Q: What does DFT (r2SCAN) give for rhombohedral Mg₂BiSbO₆ in No. 146 (remark: signs depend on the cell's orientation)?
A: The piezoelectric matrix element e11 (stress-charge form) is -0.18 C/m2, the piezoelectric matrix element e14 (stress-charge form) is 0.15 C/m2, the piezoelectric matrix element e15 (stress-charge form) is -0.32 C/m2, the piezoelectric matrix element e22 (stress-charge form) is -0.20 C/m2, the piezoelectric matrix element e31 (stress-charge form) is 0.54 C/m2 and the piezoelectric matrix element e33 (stress-charge form) is 0.01 C/m2.